Simulation summary

1. Co4Ni7Zn (P4/mmm, No. 123): r2SCAN mean atomic volume 10.8 Å^3/atom
2. LiV(HPO4)(PO4) (P21, No. 4): r2SCAN+U shifted to the HSE06 gap calculated excess of the optical onset over the energy gap 0.24 eV, absorption threshold for vertical transitions at α = 10 μm⁻¹ 3.94 eV, direct absorption coefficient at 589 nm 0.00 per μm, theoretical maximum power conversion efficiency of a 0.5 μm thick solar cell from direct absorption 4.7 %